DFT results

r2SCAN with spin–orbit coupling predicts that NaCl-type MnN has a m_orb(N) for M ∥ a of 0.000 μ_B.
r2SCAN meta-GGA gives YIr3B2 in #191 a ρλ figure of merit along the worst transport axis of 25.0 ×10⁻¹⁶ Ω m².
r2SCAN with spin–orbit coupling gives free holes in InMo3Se3 in #176 (remark: The undoped crystal's own electrons and holes change the coefficient by 10 μV/K or more up to 10²⁰ per cm³ at 300 K, up to 10²⁰ at 600 K and up to 10²⁰ at 900 K, and the second set's often at heavier doping and lower temperature too. Those values, of which some even have their sign reversed, hang on the overlap, and on giving electrons and holes the same relaxation time. r2SCAN can close a real gap. HSE06 gives these bands no gap) a Seebeck coefficient S at T = 600 K and doping concentration 1e+18 cm⁻³ of 1 uV/K, a Seebeck coefficient S at T = 600 K and doping concentration 1e+20 cm⁻³ of 1 uV/K and a Seebeck coefficient S at T = 600 K and doping concentration 1e+21 cm⁻³ of -16 uV/K.
r2SCAN meta-GGA gives V11Ir(001) surface in #71 (film thickness 12.5 Å) a vacuum work function of 4.83 eV.
r2SCAN meta-GGA gives V2RuSi in #40 an ε_2 at 3 eV excluding the intraband (Drude) term of 24 and an ε_2 at 5 eV excluding the intraband (Drude) term of 10.
r2SCAN+rVV10 predicts that Ca7SBr12 in R-3 has a 3p-projected electron count per S site in the occupied bands of 5.5, an occupied S 3p band center relative to the valence band maximum of -0.66 eV, a 4p-projected electron count per Br site in the occupied bands of 5.7 and an occupied Br 4p band center relative to the valence band maximum of -1.17 eV.
r2SCAN meta-GGA gives NASICON-type Ti4Sn(PO4)6 a shear elastic modulus of 55.2 GPa, a modulus of elasticity of 131 GPa, a Poisson coefficient of 0.19, a theoretical density of 3.21 g cm⁻³, a bulk modulus (K) of 64.5 GPa and a universal elastic anisotropy index of 0.67.
r2SCAN with HSE06 band edges predicts that chlorine replacing oxygen (ClO) in Mg2Ti3O8 in #186 (6c site (0.16, 0.84, 0.27)) (remark: further charges may be stable) has a ZPL (h⁺ capture at q = 0) of 3.59 eV, a reorganisation energy λ for hole capture by a centre of charge 0 of 0.73 eV, a mean energy of the phonons coupled to hole capture by a centre of charge 0 of 75 meV, a Huang–Rhys factor S (lower bound, hole capture, q = 0) of 9.7, a classical activation energy for non-radiative capture of a hole by the defect with charge 0 of 2.79 eV and an emission maximum assuming radiative hole capture by a center of charge 0 of 2.86 eV.
r2SCAN meta-GGA predicts that body-centered orthorhombic BeH2 has a phononic thermal conductivity κ_ph parallel to the crystallographic a axis at 300 K from the BTE at the r2SCAN level of 11.11 W/m·K, a component of the lattice thermal conductivity tensor along b at 300 K (DFT-r2SCAN, BTE) of 16.45 W/m·K, a lattice thermal conductivity along the c axis at 300 K (BTE, r2SCAN) of 18.28 W/m·K, a thermal-conductivity-weighted median phonon mean free path at 300 K from r2SCAN BTE calculations of 26.7 nm, an isotope-pure κ_ph at T = 300 K, averaged over directions (BTE, r2SCAN) of 15.28 W/m·K and a 4-phonon to total scattering rate ratio for heat-carrying modes (phonon BTE, r2SCAN, 300 K) of 32.0 %.
r2SCAN+rVV10 gives Zn0.56Si0.24Sn0.2O1.44 glass (remark: a learned potential made the glass) a density (d) of 4.973 g cm⁻³, a modulus of elasticity of 91.343 GPa, an average cation coordination number of 4.512, an average nearest-neighbor bond length of 1.933 Å and a per-atom formation energy of -2.021 eV atom⁻¹.
r2SCAN+rVV10 predicts that 1T'-MoTe2(001) deposited on hafnium nitride (100), lattice match 2 has a work of separation of 1.24 J m-2, a shortest nearest-neighbor distance across the interface of 2.91 Å and a contact potential across the interface of 2.42 eV.
r2SCAN shifted to the HSE06 gap predicts that FeGa2Se4 in #82 has a calculated absorption threshold measured from the band-gap energy of 0.15 eV, an energy at which direct absorption first reaches 10 per micrometre of 3.79 eV, a direct absorption coefficient at 589 nm of 0.00 per μm and an ideal solar cell efficiency for a 0.5 μm thick absorber with direct absorption only of 7.4 %.
MS-PBEl gives CoNiGe2Si2 in #166 an enthalpy of formation of -0.29 eV atom⁻¹.
r2SCAN meta-GGA gives V6CoGa in Pm-3 a stiffness matrix element C11 of 359 GPa, a stiffness matrix element C12 of 127 GPa and a stiffness matrix element C44 of 85.0 GPa.
r2SCAN meta-GGA gives Ba2CaCu2 in P4/mbm a DOS at the Fermi level of 0.58 per eV per atom.
r2SCAN meta-GGA gives CaHf(SO4)3 in #161 a bulk/shear modulus ratio of 3.55, a longitudinal speed of sound of 5.74 km s⁻¹, a transverse acoustic velocity of 2.60 km s⁻¹, an average speed of sound of 2.93 km s⁻¹, a Debye temperature of 346 K and an amorphous limit of the lattice thermal conductivity of 0.96 W/m·K.